Simulation summary

r²SCAN+rVV10 gives Au₃Sb₂Te₂ [No. 2] (remark: metallic, and in good metals electrons carry most of the heat) a bulk modulus divided by modulus of rigidity of 3.16, a longitudinal speed of sound of 2.44 km s⁻¹, a shear wave velocity of 1.15 km s⁻¹, an average sound speed v_avg of 1.29 km s⁻¹, a Debye temperature θ_D of 129 K and a minimum phonon thermal conductivity of 0.29 W/mK.

r²SCAN gives CaLa₂Pd₂ [No. 127] an elastic shear modulus of 10.8 GPa, a modulus of elasticity in tension of 30.4 GPa, a Poisson ratio of 0.41, a mass per unit volume of 6.50 g/cm^3, an incompressibility K of 54.9 GPa and a universal elastic anisotropy index of 3.3.